DFT results

We ran TM on SnCdCa2N (P4/mmm) and found that its unit-cell volume (Z = 1) is 106.9 Å³.
We ran r²SCAN on Th2Zn17-type Sm2Fe15Al2 (R-3m) and found that its volume of the unit cell (hexagonal axes) is 810.5 Å³ and its number of formula units Z is 3.
We ran PBEsol on TiZrPb2O6 (P4/mmm) and found that its volume of the conventional unit cell (10 atoms) is 131.9 Å³.
We ran r2SCAN+rVV10 on Ni8MoV (P4/m) and found that its cell volume V (10 atoms) is 109.5 Å³.
When As2SSe2 (R-3m) is calculated with rev-vdW-DF2, the unit cell volume (hexagonal axes) is 332.7 Å³ and the number of atoms in the cell is 15.
We ran LDA on face-centered cubic Ta and found that its cell volume V is 70.56 Å³ and its number of atoms in the cell is 4.
We ran r2SCAN+U on V6CrLiO8 (C2/m) and found that its unit cell volume (Z = 2) is 309.1 Å³.
When AuMo2C (R-3m) is calculated with r²SCAN, the cell volume V (hexagonal axes) is 167.6 Å³ and the number of formula units Z is 3.
When GaNi4Si7 (P-43m) is calculated with r²SCAN, the volume of the unit cell (Z = 1) is 157.9 Å³.
We ran r²SCAN on LaYC4 (P4/nmm) and found that its unit cell volume is 187.1 Å³ and its number of formula units Z is 2.
We ran r²SCAN on Al3AuCa3 (C2/m) and found that its unit cell volume is 712.0 Å³ and its number of formula units Z is 4.
We ran PET-MAD-S 1.6 (machine-learned potential) on YLuO3 (P3m1) and found that its volume of the unit cell (Z = 1) is 65.56 Å³.
When TaBa2RbO5 (I4/mcm) is calculated with r²SCAN, the cell volume (36 atoms) is 688.0 Å³.
We ran PBE on TiMn2CaO6 (R3) and found that its unit cell volume (hexagonal axes, Z = 3) is 332.1 Å³ and its volume per atom is 11.07 Å³.
We ran SevenNet-0 (machine-learned potential) on ZrNi2Ge (P63/mmc) and found that its volume of the unit cell is 116.6 Å³ and its number of atoms in the cell is 8.
When LiOH (P4/nmm) is calculated with PBEsol, the cell volume V is 53.04 Å³ and the number of atoms in the cell is 6.